Simulation summary

Calculations on electrons in ZnAlBS4 in I-4 with HSE06 with spin–orbit coupling yield a Seebeck coefficient (1e+18 cm⁻³ doping, 300 K) of -406 μV/K, a Seebeck coefficient (1e+19 cm⁻³ doping, 300 K) of -216 μV/K, a Seebeck coefficient (1e+20 cm⁻³ doping, 300 K) of -88 μV/K and a Seebeck coefficient (1e+21 cm⁻³ doping, 300 K) of -43 μV/K.